First-principles data

Q: What does r2SCAN+rVV10 give for Ba$_2$CdAs$_2$ [Cmc2$_1$]?
A: The unit cell volume is 645.2 Å³, the number of atoms in the cell is 20 and the volume per atom is 32.26 Å³.

Task: estimate the DFT-r2SCAN result for LaCu$_4$Al [Cmmm].
Answer: unit cell volume 194.4 Å³, number of formula units Z 2 and volume per atom 16.20 Å³

Task: estimate the HSEsol result for luzonite Cu$_3$AsS$_4$.
Answer: unit cell volume (16 atoms) 284.0 Å³

Task: estimate the r2SCAN+rVV10 result for Pb$_2$InS$_2$I [P3m1].
Answer: unit cell volume (6 atoms) 181.7 Å³ and volume per atom 30.28 Å³